First-principles data

Q: What does PBEsol+DMFT at 600 K with J = 1 eV and a fixed double counting give for LuCo5 in P6/mmm (j: 1.0, double counting: fixed, kelvin: 600)?
A: The magnetic ions' share of the states at the poorer edge of the gap by DMFT, taken as 0 if there is no gap or a wide band sets it is 0.0 %.

Q: What does PBEsol+DMFT at 600 K with a fixed double counting give for FeSbSe in Pmn2₁ (double counting: fixed, kelvin: 600)?
A: The magnetic ions' share of the states at the poorer edge of the gap by DMFT, taken as 0 if there is no gap or a wide band sets it is 0.0 %.